Simulation summary

- PtNiFe$_6$N$_2$ [I4/mmm, tetragonal]: BEEF-vdW density of states N(E) averaged over approximately E$_F$ ± 0.4 eV 0.918 states/eV per atom, spin polarization near the Fermi level -64.44 %, maximum spin magnetic moment on a single atom 2.524 μ_B
- Mg5InBi4 [C2/m]: r²SCAN+rVV10 shortest Mg–Bi distance 2.87 Å, shortest In–Bi distance 3.13 Å
- Cr2TiO5 [Cmcm]: r²SCAN+U (remark: without LO-TO splitting) highest optical phonon frequency at Γ 801 cm^-1
- TiY$_3$Na$_4$S$_8$ [R-3m, rhombohedral]: r²SCAN net magnetization 0.00 μ_B/atom
- Rh$_6$Co$_2$Mn [P-31m, trigonal]: r²SCAN formation energy from the elements -0.03 eV/atom
- defect chalcopyrite Ga$_2$ZnTe$_4$: r²SCAN+rVV10 formation energy from the elements -0.45 eV/atom
- Ni$_6$MgAs$_4$ [P-6m2, hexagonal]: r²SCAN bulk modulus K 152 GPa
- CoAlB [Pnma]: r²SCAN net magnetization 0.00 μ_B/atom
- Sn$_2$AlY$_2$ [Immm, orthorhombic]: r²SCAN real dielectric function ε$_1$(633 nm) 2.7, imaginary part of the relative permittivity at 633 nm 16
- half-Heusler AlLiSi: r²SCAN elastic tensor component C$_{11}$ 141 GPa, elastic tensor component C$_{12}$ 30.9 GPa, elastic tensor component C$_{44}$ 65.9 GPa
- Li4ThSe4 [C2/m]: r²SCAN energy above the ground-state hull 30 meV atom⁻¹, atomisation energy per atom 4.08 eV/atom, calculated density 4.29 g/cm³, formation energy per atom including spin-orbit coupling -1.600 eV/atom
- COS [R3m, rhombohedral]: r²SCAN+rVV10 shortest C–O distance 1.16 Å, shortest C–S distance 1.56 Å
- Sc$_4$B$_3$C$_4$ [Cmmm, orthorhombic]: r²SCAN σ$_{abs}$/V for a small spherical nanoparticle in water at λ = 400–700 nm 14 μm²/μm³, σ$_{abs}$/V for a small spherical nanoparticle in water at λ = 700–1350 nm 11 μm²/μm³
- SnAl$_2$Ga$_2$ [P4/mbm, tetragonal]: r²SCAN electron occupation of the 5s subshell per tin atom 1.5, centroid of the occupied Sn 5s PDOS (E$_F$ = 0) -6.37 eV, electron occupation of the 5p subshell per tin atom 2.2, centroid of the occupied Sn 5p PDOS (E$_F$ = 0) -3.43 eV
- ordered Sr$_{0.5}$Ca$_{1.5}$Mg$_3$Ga [R3m, rhombohedral]: MS-PBEl formation energy from the elements -0.18 eV/atom
- HgSn2Bi2 [P4/mbm]: r²SCAN+rVV10 density of states at the Fermi level 0.44 per eV per atom
- CsHSeO$_4$ [P2$_1$/c, monoclinic], negative charge carriers (e⁻): r²SCAN+SOC S at carrier concentration 1e+18 cm⁻³ and T = 300 K -426 μV/K, S at carrier concentration 1e+19 cm⁻³ and T = 300 K -234 μV/K, S at carrier concentration 1e+20 cm⁻³ and T = 300 K -80 μV/K
- amorphous Mo55Ni34Co11: r²SCAN (remark: a learned potential made the glass; some cells are partly ordered) phonon heat capacity C$_v$(100 K) in the harmonic approximation 0.190 J g⁻¹ K⁻¹, phonon heat capacity C$_v$(150 K) in the harmonic approximation 0.245 J g⁻¹ K⁻¹, phonon heat capacity C$_v$(200 K) in the harmonic approximation 0.272 J g⁻¹ K⁻¹, phonon heat capacity C$_v$(250 K) in the harmonic approximation 0.286 J g⁻¹ K⁻¹, phonon heat capacity C$_v$(300 K) in the harmonic approximation 0.294 J g⁻¹ K⁻¹, phonon heat capacity C$_v$(400 K) in the harmonic approximation 0.303 J g⁻¹ K⁻¹
- P6422 TaSi2(10-10) on Cmc21 BaMgF4(010): r²SCAN+rVV10 shortest film–substrate distance 2.17 Å, interface dipole Δ 0.922 eV
- InGaAlP3 [P3m1]: PBEsol bulk modulus K 78 GPa
- PaRbOS$_2$ [P2$_1$/m, monoclinic]: r²SCAN+rVV10 V/N 27.1 Å³ per atom
- Al$_4$Nb$_5$ [P6$_3$/mcm, hexagonal]: r²SCAN unscreened Drude ħω_p 2.72 eV, lowest bare plasma energy over all polarisations 2.51 eV, lowest plasmon energy ħω_pl 18.40 eV, −Re(ε)/Im(ε) at a wavelength of 633 nm 0.04, solar absorptivity of the opaque material 42 %, visible transmittance T$_{vis}$ at a film thickness of 10 nm 24 %
- Ta$_3$N$_4$ [P2$_1$/m, monoclinic]: r²SCAN net magnetization 0.00 μ_B/atom
- ordered ZnSe$_{0.2}$S$_{0.8}$ [I-4, tetragonal], (120) facet: r²SCAN+rVV10 surface energy σ 0.66 J m⁻²
- ordered RhGe$_{0.25}$Si$_{0.75}$ [Pm, monoclinic]: r²SCAN perceptual lightness L* 74, colour parameter a* -1, CIELAB b* -4, C* (CIELAB color) 4
- Bi$_{16}$O$_{25}$ [I-42m, tetragonal]: r²SCAN energy above the ground-state hull 45 meV atom⁻¹, atomisation energy per atom 3.84 eV/atom, calculated density 9.10 g/cm³, formation energy per atom including spin-orbit coupling -1.043 eV/atom
- antiperovskite SnYb$_3$O [Pm-3m, cubic]: r²SCAN elastic tensor component C$_{11}$ 138 GPa, elastic tensor component C$_{12}$ 35.8 GPa, elastic tensor component C$_{44}$ 53.5 GPa
- Hf3Cu4Si4 [Immm], (110) surface: r²SCAN surface energy σ 1.73 J m⁻²
- CoIrZrMg [P-43m, cubic]: MS2 net magnetization 0.18 μ_B/atom
- BaK$_2$GeSe$_4$ [I-42m, tetragonal]: r²SCAN+rVV10 energy above the ground-state hull 28 meV atom⁻¹, atomisation energy per atom 3.71 eV/atom, calculated density 4.23 g/cm³
- W$_3$Sr$_5$O$_{14}$ [Cc, monoclinic]: r²SCAN electron effective mass for density of states calculations 2.4 m0, conduction-band effective DOS at 300 K 9.5e+19 cm⁻³, energy separation to the next conduction band 0.00 eV, m$_h$ 4.0 m0, density-of-states mass m$_d$* for holes 4.6 m0, N$_V$ (300 K) 2.5e+20 cm⁻³
- RbSrTlCl6 [P312]: MACE-MPA-0 (machine-learned potential) V/N 37.4 Å³ per atom